We ran r²SCAN+U on Li10MnO6 (space group Pc, monoclinic) and found that its unit cell volume is 299.2 Å³ and its number of formula units Z is 2.
We ran PET-MAD-S 1.6 (machine-learned potential) on Mg3NbAu4 (space group P4/mmm, tetragonal) and found that its unit cell volume (Z = 1) is 139.6 Å³ and its volume per atom is 17.46 Å³.
We ran DFT-PBE on LiCuTi4S8 (space group F-43m, cubic) and found that its unit cell volume is 1024 Å³ and its number of formula units Z is 4.
When Ba2PtUS6 (space group I4/m, tetragonal) is calculated with r²SCAN+rVV10, the unit cell volume is 495.0 Å³ and the number of formula units Z is 2.
When Mg3ScAg4 (space group P4/mmm) is calculated with r²SCAN+D3(BJ)-ATM, the unit cell volume (8 atoms) is 146.4 Å³ and the volume per atom is 18.30 Å³.
When Cu2ZrIn (space group Fm-3m) is calculated with DFT-r2SCAN, the unit cell volume is 260.5 Å³ and the number of atoms in the cell is 16.
We ran DFT-HSE06 on InVO4 (space group Cmcm) and found that its unit cell volume (24 atoms) is 326.9 Å³.
We ran DFT-PBEsol on Hf5ZrN6 (space group C2/m, monoclinic) and found that its unit cell volume (Z = 2) is 274.6 Å³ and its volume per atom is 11.44 Å³.
When CsNi8Bi8 (space group Cmmm, orthorhombic) is calculated with r²SCAN+rVV10, the unit cell volume is 831.0 Å³ and the number of atoms in the cell is 34.
We ran DFT-PBE on NaBiS2 (space group I41/amd) and found that its unit cell volume is 383.7 Å³ and its number of formula units Z is 4.
We ran DFT-r2SCAN on IrO2F (space group C2/c) and found that its unit cell volume (16 atoms) is 179.7 Å³ and its volume per atom is 11.23 Å³.
When CaOsS3 (space group I4/mcm, tetragonal) is calculated with MACE-MPA-0 (machine-learned potential), the unit cell volume is 379.7 Å³, the number of formula units Z is 4 and the volume per atom is 18.98 Å³.
When Mg2SiGeBi4 (space group I-4, tetragonal) is calculated with DFT-HSE06, the unit cell volume (16 atoms) is 536.7 Å³.
When Cu2CdIn2Se5 (space group Cm) is calculated with SevenNet-l3i5 (machine-learned potential), the unit cell volume is 525.7 Å³, the number of formula units Z is 2 and the volume per atom is 26.28 Å³.
We ran DFT-r2SCAN on ScCoGa5 (space group P4/mmm, tetragonal) and found that its unit cell volume (Z = 1) is 110.3 Å³.
We ran r²SCAN+D3(BJ) on MgAl2Te4 (space group R-3m, rhombohedral) and found that its unit cell volume (hexagonal axes) is 647.1 Å³ and its number of formula units Z is 3.
When Nb5Ga3C (space group P63/mcm, hexagonal) is calculated with DFT-r2SCAN, the unit cell volume (18 atoms) is 276.4 Å³.
We ran HSEsol on cubic perovskite CsCaCl3 (space group Pm-3m) and found that its unit cell volume (5 atoms) is 153.8 Å³.
We ran PET-OMat-S (machine-learned potential) on Na5LiSbAs (space group R3m) and found that its unit cell volume (hexagonal axes) is 635.6 Å³ and its number of formula units Z is 3.
When ThCuAsO (space group P4/nmm, tetragonal) is calculated with r²SCAN+rVV10, the unit cell volume is 131.4 Å³ and the number of atoms in the cell is 8.
When Al3GaO6 (space group R3, rhombohedral) is calculated with PET-OMAD-S (machine-learned potential), the unit cell volume (hexagonal axes) is 265.4 Å³ and the number of atoms in the cell is 30.
We ran DFT-PBE on Ni4Ga3Ge (space group R3, rhombohedral) and found that its unit cell volume (hexagonal axes) is 307.0 Å³ and its number of formula units Z is 3.
When C15 LaOs2 (space group Fd-3m, cubic) is calculated with DFT-r2SCAN, the unit cell volume (24 atoms) is 460.8 Å³ and the volume per atom is 19.20 Å³.
When BaCuBSe3 (space group C2/m, monoclinic) is calculated with DFT-HSE06, the unit cell volume is 611.5 Å³ and the number of formula units Z is 4.